First-principles data

With PBEsol, we obtain for ScPO4 (scandium phosphate) [P2/c] a lowest optical phonon at the zone centre (negative if imaginary) of 151.3 cm⁻¹, a mean electronic relative permittivity of 4.476 and a long-wavelength refractive index (mean over directions) of 2.116.
With rVV10, we obtain for Bi3AsTe6 [R3m] a lowest optical phonon at the zone centre (negative if imaginary) of 15.42 cm⁻¹.
Calculations on ordered Ba0.5Sr0.5Bi5 [C2/m] with PET-OMat-S (machine-learned potential) (remark: doubtful: it relaxed to a cell whose proportions differ from the given one's by over 8%) yield a lowest optical phonon at the zone centre (negative if imaginary) of 16.22 cm⁻¹.
With r²SCAN, we obtain for PbCd3S2Te2 [P3m1] (in the HgCd3S2Te2 lattice) a lowest optical phonon at the zone centre (negative if imaginary) of -25.66 cm⁻¹.
With PBEsol, we obtain for Ba2CaV2O8 [R-3m] a lowest optical phonon at the zone centre (negative if imaginary) of -71.67 cm⁻¹, a mean electronic relative permittivity of 4.057, a long-wavelength refractive index (mean over directions) of 2.014 and a birefringence (extraordinary less ordinary index) of 0.034.
With HSE06, we obtain for CaCu2Sn2 [C2/m] (-1% uniaxial strain parallel to [001]) a lowest optical phonon at the zone centre (negative if imaginary) of 96.43 cm⁻¹.
With PET-OMat-S (machine-learned potential), we obtain for BaMgZn2 [R3m] a lowest optical phonon at the zone centre (negative if imaginary) of 49.55 cm⁻¹.
Calculations on ZnSc2GeO6 [P-3m1] with r2SCAN+D3(BJ) yield a lowest optical phonon at the zone centre (negative if imaginary) of 28.86 cm⁻¹.